First-principles data

* In2SnO5 (Cmcm, #63), point defect V_In: r2SCAN with HSE06 band edges (remark: further charges may be stable) E_ZPL (hole capture, initial charge 0) 1.68 eV, relaxation energy for hole capture in charge state 0 0.98 eV, average phonon energy for hole capture in charge state 0 59 meV, Huang–Rhys factor S (lower bound, hole capture, q = 0) 16.5, classical hole capture barrier (q = 0) 0.13 eV, vertical emission energy for radiative hole capture by the 0 state 0.70 eV
* CsTl3U2Te6 (C2/m): r2SCAN+rVV10 Vzz at the Cs nucleus -9.03 ×10²¹ V/m², EFG asymmetry parameter η at the Cs site 0.71, Cs quadrupolar coupling constant CQ (absolute value) 0.749 MHz, highest zero-field quadrupole resonance frequency of the Cs nuclei 0.152 MHz
* LaInS3 (Pnma, #62), at T = 300 K: DFT-r2SCAN intragrain lattice thermal conductivity along a for a grain size of 100 nm 1.2 W/(m·K), b-axis κph within one 100 nm crystallite 1.7 W/(m·K), grain-interior phonon thermal conductivity parallel to c at 100 nm grain size 1.3 W/(m·K)
* UNpSbN2 (I4mm): DFT-r2SCAN magnitude of the spin contribution to the uranium magnetic moment in the presence of SOC 1.01 μ_B, magnitude of the spin contribution to the neptunium magnetic moment in the presence of SOC 2.57 μ_B
* R-3m PdCoO2(01-15) on a P4mm BaTiO3(100) substrate, lattice match 2: r2SCAN+rVV10 (remark: this method failed a lab check: work of separation) ideal work of separation (W_sep) 1.64 J m-2
* KNa2BO3 (Pmmn, #59), at T = 300 K: DFT-r2SCAN lattice heat conductivity 2.3 W/(m·K), isotopically pure κph 2.3 W/(m·K), lattice thermal conductivity at a grain size of 100 nm 2.0 W/(m·K), CV 2.34 MJ/(m³ K)
* LuWO4 (P2/c): DFT-HSE06 computed minimum direct band gap 1.68 eV, density 9.91 g/cm^3, decomposition energy (negative if stable) 85 meV atom⁻¹
* Pb2BeSTe2 (I4/mmm, #139): SevenNet-0 (machine-learned potential) lowest optical phonon frequency at Γ (imaginary shown as negative) -336.5 cm⁻¹
* ordered Pt3In0.75Ga0.25 (P4/mmm, #123): DFT-r2SCAN (remark: metallic, and in good metals electrons carry most of the heat) Pugh's ratio B/G 3.26, longitudinal speed of sound 4.19 km s⁻¹, transverse sound velocity 1.95 km s⁻¹, mean sound velocity vm 2.20 km s⁻¹, characteristic Debye temperature Θ 261 K, κ_min 0.71 W/(m·K)
* C2H6N8O3Pb (P21/c, #14): r2SCAN+rVV10 Pugh's ratio B/G 3.55, longitudinal speed of sound 3.71 km s⁻¹, transverse sound velocity 1.68 km s⁻¹, mean sound velocity vm 1.89 km s⁻¹, characteristic Debye temperature Θ 259 K, κ_min 0.83 W/(m·K)
* K4Zn2SnSi (Amm2): DFT-r2SCAN electron DOS effective mass 1.1 m₀, 300 K effective density of conduction-band states NC 2.9e+19 per cm³, ΔE to next CB 0.63 eV, effective mass of holes 1.0 m₀, DOS effective mass m*_DOS (holes) 1.1 m₀, effective density of states in the valence band at 300 K 3e+19 per cm³
* MgPd6Sb (P4/mmm, #123): DFT-r2SCAN formation energy per atom -0.45 eV/atom
* C10H8BrN3O2 (P21/m, #11): DFT-r2SCAN (remark: doubtful) conduction-band effective mass 8.76 m₀
* SrY3In4 (P4/mmm, #123), neutral point defect Y_In, 32-atom supercell, elemental reference states: DFT-r2SCAN (remark: doubtful) energy of formation 1.32 eV
* LiGdCr2O8 (I-4m2, #119): DFT-r2SCAN electron DOS effective mass 0.75 m₀, 300 K effective density of conduction-band states NC 1.6e+19 per cm³, energy distance to the next-lowest conduction band with the same spin orientation 0.43 eV, ΔE from CBM to opposite-spin CBM 0.08 eV, effective mass of holes 5.2 m₀, DOS effective mass m*_DOS (holes) 5.4 m₀
* CaY2O4 (Pnma, #62), carriers: both: DFT-HSE06 min[E_VB1(k) − E_VB2(k)] for the top two valence bands near the VBM (HSE06) 0.00 eV
* BiInWO6 (P-31c, #163), holes: r2SCAN + spin-orbit coupling peak τ-scaled power factor σS²/τ at 300 K 5.5 ×10¹⁰ W/(m K² s), peak τ-scaled power factor σS²/τ at 600 K 14 ×10¹⁰ W/(m K² s), peak τ-scaled power factor σS²/τ at 900 K 22 ×10¹⁰ W/(m K² s)
* double perovskite Sr2ScTaO6 (P21/c, #14), point defect H_i: DFT-HSE06 transition level (−/+) above Ev 4.22 eV, transition level (−/+) below Ec 0.88 eV
* β-molybdenum disilicide (P6222, #180), uniaxial ε_[11-20] = -1.5%, ε⊥ = 0: DFT-PBEsol median optical transition energy 3.064 eV, ΔE vs. the undeformed cell 4.354 meV atom⁻¹, applied uniaxial stress (σ > 0 for tension) -6.944 GPa
* Rb4Ba4TiNb2WO15(O2) (P1, #1): DFT-HSE06 computed band gap 4.88 eV
* Sr2AgGa3Ge4 (P-4m2, #115): DFT-r2SCAN density 5.99 g/cm^3
* La5Co2 (C2/c, #15): DFT-r2SCAN N_5d(EF) of La in states/(eV·La atom) 0.72, N_4f(EF) of La in states/(eV·La atom) 0.071, N_3d(EF) of Co in states/(eV·Co atom) 0.44
* KLi6RuO6 (R-3m, #166): DFT-r2SCAN magnetic moment per atom 0.00 μB per atom
* LiLa2NpS6 (P21/c, #14): DFT-r2SCAN effective mass of holes at 6° to the ab-plane normal 12 m₀, mh* (∥ b) 16 m₀, mh at 6° to [100] 32 m₀